Computed values

VO2 (vanadium dioxide) in P1, #1 was studied in r2SCAN+U shifted to the HSE06 gap, where its long-wavelength index of refraction equals 2.79, its ε_∞ equals 7.76, its refractive index at 589 nm equals 3.47, its Δn(λ → ∞) equals 0.128, its Δn at 589 nm equals 0.437 and its photon energy at which the direct absorption coefficient reaches 1 μm⁻¹ equals 1.94 eV. In experiments on VO2 (P21/c), the refractive index is 2.51 (at 630 nm) and the electronic permittivity is 9.7.
Within r2SCAN+U shifted to the HSE06 gap, BaV(BO3)2 in R-3 is found to have a long-wavelength index of refraction of 1.94, an ε_∞ of 3.78, a refractive index at 589 nm of 2.02, a Δn(λ → ∞) of 0.166, a Δn at 589 nm of 0.207 and a V-number of 12.
Within r2SCAN+rVV10 shifted to the HSE06 gap, Fr3BrF2 in Immm, #71 is found to have a long-wavelength index of refraction of 1.63, an ε_∞ of 2.65, a refractive index at 589 nm of 1.65, a Δn(λ → ∞) of 0.009, a Δn at 589 nm of 0.011 and a V-number of 46.
UTa2OS6Cl6 in P-1 was studied in r2SCAN+rVV10 shifted to the HSE06 gap, where its long-wavelength index of refraction equals 2.05, its ε_∞ equals 4.20, its refractive index at 589 nm equals 2.11, its Δn(λ → ∞) equals 0.062, its Δn at 589 nm equals 0.072 and its V-number equals 23.
Ag3VTe4 in P-43m, #215 was studied in r2SCAN+rVV10 shifted to the HSE06 gap, where its long-wavelength index of refraction equals 3.03, its ε_∞ equals 9.18, its refractive index at 589 nm equals 2.96, its photon energy at which the direct absorption coefficient reaches 1 μm⁻¹ equals 1.66 eV, its computed absorption edge offset above E_g equals 0.47 eV and its photon energy at which the direct absorption coefficient reaches 10 μm⁻¹ equals 1.82 eV.
Within r2SCAN shifted to the HSE06 gap, Na2YAcF8 in I-4m2, #119 is found to have a long-wavelength index of refraction of 1.47, an ε_∞ of 2.16, a refractive index at 589 nm of 1.48, a Δn(λ → ∞) of 0.007, a Δn at 589 nm of 0.007 and a V-number of 98.
Within r2SCAN shifted to the HSE06 gap, Gd3NCl6 in P-1, #2 is found to have a long-wavelength index of refraction of 1.90, an ε_∞ of 3.62, a refractive index at 589 nm of 1.94, a Δn(λ → ∞) of 0.031, a Δn at 589 nm of 0.034 and a V-number of 37.
Within r2SCAN+rVV10 shifted to the HSE06 gap, C13H13N3O4 in Pc is found to have a long-wavelength index of refraction of 1.81, an ε_∞ of 3.28, a refractive index at 589 nm of 1.88, a Δn(λ → ∞) of 0.333, a Δn at 589 nm of 0.375 and a V-number of 14.
LaCrPoO6 in P-31c, #163 was studied in r2SCAN shifted to the HSE06 gap, where its long-wavelength index of refraction equals 2.35, its ε_∞ equals 5.53, its refractive index at 589 nm equals 2.97, its Δn(λ → ∞) equals 0.466, its Δn at 589 nm equals 1.189 and its photon energy at which the direct absorption coefficient reaches 1 μm⁻¹ equals 2.18 eV.
Within r2SCAN+rVV10 shifted to the HSE06 gap, SrAgBr6 in P-1, #2 is found to have a long-wavelength index of refraction of 2.67, an ε_∞ of 7.13, a refractive index at 589 nm of 2.17, a Δn(λ → ∞) of 1.745, a Δn at 589 nm of 0.811 and a photon energy at which the direct absorption coefficient reaches 1 μm⁻¹ of 1.14 eV.
Within r2SCAN shifted to the HSE06 gap, Ba2NpAmO6 in Fm-3m, #225 is found to have a long-wavelength index of refraction of 2.25, an ε_∞ of 5.04, a refractive index at 589 nm of 2.49, a photon energy at which the direct absorption coefficient reaches 1 μm⁻¹ of 2.45 eV, a computed absorption edge offset above E_g of 0.12 eV and a photon energy at which the direct absorption coefficient reaches 10 μm⁻¹ of 2.69 eV.
K3Eu(PO4)2 in P21/m, #11 was studied in r2SCAN shifted to the HSE06 gap, where its long-wavelength index of refraction equals 1.66, its ε_∞ equals 2.74, its refractive index at 589 nm equals 1.70, its Δn(λ → ∞) equals 0.057, its Δn at 589 nm equals 0.093 and its V-number equals 12.
MgNiI4 in P2/m was studied in r2SCAN+U+rVV10 shifted to the HSE06 gap, where its long-wavelength index of refraction equals 2.19, its ε_∞ equals 4.82, its refractive index at 589 nm equals 2.32, its Δn(λ → ∞) equals 0.072, its Δn at 589 nm equals 0.105 and its photon energy at which the direct absorption coefficient reaches 1 μm⁻¹ equals 2.84 eV.
MgNiPt2O6 in Cmmm was studied in r2SCAN+U shifted to the HSE06 gap, where its long-wavelength index of refraction equals 2.58, its ε_∞ equals 6.66, its refractive index at 589 nm equals 2.76, its Δn(λ → ∞) equals 0.126, its Δn at 589 nm equals 0.180 and its V-number equals 11.
C22H18CuN10O14S4 in P-1, #2 was studied in r2SCAN+rVV10 shifted to the HSE06 gap, where its long-wavelength index of refraction equals 1.89, its ε_∞ equals 3.56, its refractive index at 589 nm equals 1.97, its Δn(λ → ∞) equals 0.380, its Δn at 589 nm equals 0.454 and its photon energy at which the direct absorption coefficient reaches 1 μm⁻¹ equals 2.90 eV.
BaSrCaMgSi2O8 in P3m1, #156 was studied in r2SCAN shifted to the HSE06 gap, where its long-wavelength index of refraction equals 1.75, its ε_∞ equals 3.06, its refractive index at 589 nm equals 1.77, its Δn(λ → ∞) equals 0.039, its Δn at 589 nm equals 0.040 and its V-number equals 59.